When LaNiZn in C2/m, no. 12 is calculated with DFT-r2SCAN, the free-carrier plasma frequency is 3.87 eV, the Fermi velocity v$_F$ (rms) is 4.28 ×10⁵ m/s, the figure of merit ρ$_{0λ}$ is 15.2 ×10⁻¹⁶ Ω m², the smallest intraband plasma frequency is 2.81 eV, the maximum plasma frequency is 4.81 eV and the figure of merit ρλ along the optimal transport axis is 10.5 ×10⁻¹⁶ Ω m². When Al$_8$Pt$_3$Sc$_3$ in C2/m, no. 12 is calculated with DFT-r2SCAN, the free-carrier plasma frequency is 3.18 eV, the Fermi velocity v$_F$ (rms) is 4.44 ×10⁵ m/s, the figure of merit ρ$_{0λ}$ is 22.7 ×10⁻¹⁶ Ω m², the smallest intraband plasma frequency is 2.63 eV, the maximum plasma frequency is 3.79 eV and the figure of merit ρλ along the optimal transport axis is 16.4 ×10⁻¹⁶ Ω m². We ran DFT-r2SCAN on Ag$_2$LaSiSn in I4mm, no. 107 and found that its free-carrier plasma frequency is 4.07 eV, its Fermi velocity v$_F$ (rms) is 7.60 ×10⁵ m/s, its figure of merit ρ$_{0λ}$ is 23.4 ×10⁻¹⁶ Ω m², its smallest intraband plasma frequency is 3.69 eV, its maximum plasma frequency is 4.25 eV and its figure of merit ρλ along the optimal transport axis is 23.2 ×10⁻¹⁶ Ω m². We ran DFT-r2SCAN on AsCoV in P$\bar{6}$2m, no. 189 and found that its free-carrier plasma frequency is 1.32 eV, its Fermi velocity v$_F$ (rms) is 1.24 ×10⁵ m/s, its figure of merit ρ$_{0λ}$ is 43.3 ×10⁻¹⁶ Ω m², its smallest intraband plasma frequency is 0.75 eV, its maximum plasma frequency is 2.03 eV and its figure of merit ρλ along the optimal transport axis is 19.8 ×10⁻¹⁶ Ω m². We ran DFT-r2SCAN on AsCo$_2$PPd$_2$ in P4mm, no. 99 and found that its free-carrier plasma frequency is 2.53 eV, its Fermi velocity v$_F$ (rms) is 3.92 ×10⁵ m/s, its figure of merit ρ$_{0λ}$ is 33.6 ×10⁻¹⁶ Ω m², its smallest intraband plasma frequency is 2.47 eV, its maximum plasma frequency is 2.57 eV and its figure of merit ρλ along the optimal transport axis is 31.8 ×10⁻¹⁶ Ω m². We ran DFT-r2SCAN on La$_2$RhZn$_3$ in Pmm2, no. 25 and found that its free-carrier plasma frequency is 3.60 eV, its Fermi velocity v$_F$ (rms) is 3.91 ×10⁵ m/s, its figure of merit ρ$_{0λ}$ is 16.1 ×10⁻¹⁶ Ω m², its smallest intraband plasma frequency is 3.46 eV, its maximum plasma frequency is 3.76 eV and its figure of merit ρλ along the optimal transport axis is 14.0 ×10⁻¹⁶ Ω m². When CF$_3$Y$_3$ in R$\bar{3}$, no. 148 is calculated with DFT-r2SCAN, the free-carrier plasma frequency is 1.98 eV, the Fermi velocity v$_F$ (rms) is 2.28 ×10⁵ m/s, the figure of merit ρ$_{0λ}$ is 31.8 ×10⁻¹⁶ Ω m², the smallest intraband plasma frequency is 1.26 eV, the maximum plasma frequency is 2.25 eV and the figure of merit ρλ along the optimal transport axis is 25.2 ×10⁻¹⁶ Ω m². When FeNi$_3$Zn in C2/m, no. 12 is calculated with DFT-r2SCAN, the free-carrier plasma frequency is 5.33 eV, the Fermi velocity v$_F$ (rms) is 4.59 ×10⁵ m/s, the figure of merit ρ$_{0λ}$ is 10.6 ×10⁻¹⁶ Ω m², the smallest intraband plasma frequency is 5.04 eV, the maximum plasma frequency is 5.57 eV and the figure of merit ρλ along the optimal transport axis is 9.07 ×10⁻¹⁶ Ω m². We ran DFT-r2SCAN on PdSn$_2$Y in P4/nmm, no. 129 and found that its free-carrier plasma frequency is 4.87 eV, its Fermi velocity v$_F$ (rms) is 8.57 ×10⁵ m/s, its figure of merit ρ$_{0λ}$ is 18.7 ×10⁻¹⁶ Ω m², its smallest intraband plasma frequency is 1.11 eV, its maximum plasma frequency is 5.92 eV and its figure of merit ρλ along the optimal transport axis is 12.8 ×10⁻¹⁶ Ω m². We ran r2SCAN+U on CuNiO2 in P63/mmc and found that its free-carrier plasma frequency is 3.10 eV, its Fermi velocity v$_F$ (rms) is 3.19 ×10⁵ m/s, its figure of merit ρ$_{0λ}$ is 17.2 ×10⁻¹⁶ Ω m², its smallest intraband plasma frequency is 2.91 eV, its maximum plasma frequency is 3.19 eV and its figure of merit ρλ along the optimal transport axis is 16.0 ×10⁻¹⁶ Ω m². When BiS$_2$Sc$_6$Se$_3$ in C2/m, no. 12 is calculated with DFT-r2SCAN, the free-carrier plasma frequency is 2.61 eV, the Fermi velocity v$_F$ (rms) is 3.48 ×10⁵ m/s, the figure of merit ρ$_{0λ}$ is 28.0 ×10⁻¹⁶ Ω m², the smallest intraband plasma frequency is 1.88 eV, the maximum plasma frequency is 3.60 eV and the figure of merit ρλ along the optimal transport axis is 17.0 ×10⁻¹⁶ Ω m². We ran DFT-r2SCAN on BNi$_3$Sr in Imma, no. 74 and found that its free-carrier plasma frequency is 2.90 eV, its Fermi velocity v$_F$ (rms) is 3.51 ×10⁵ m/s, its figure of merit ρ$_{0λ}$ is 21.9 ×10⁻¹⁶ Ω m², its smallest intraband plasma frequency is 2.67 eV, its maximum plasma frequency is 3.28 eV and its figure of merit ρλ along the optimal transport axis is 19.7 ×10⁻¹⁶ Ω m². We ran DFT-r2SCAN on CoFeNiZn in F$\bar{4}$3m, no. 216 and found that its free-carrier plasma frequency is 6.44 eV, its Fermi velocity v$_F$ (rms) is 9.71 ×10⁵ m/s, its figure of merit ρ$_{0λ}$ is 12.6 ×10⁻¹⁶ Ω m² and its current spin polarization is 99 %. When FeIr$_3$ in Pmmm, no. 47 is calculated with DFT-r2SCAN, the free-carrier plasma frequency is 5.22 eV, the Fermi velocity v$_F$ (rms) is 4.02 ×10⁵ m/s, the figure of merit ρ$_{0λ}$ is 8.54 ×10⁻¹⁶ Ω m², the smallest intraband plasma frequency is 3.49 eV, the maximum plasma frequency is 7.10 eV and the figure of merit ρλ along the optimal transport axis is 5.37 ×10⁻¹⁶ Ω m².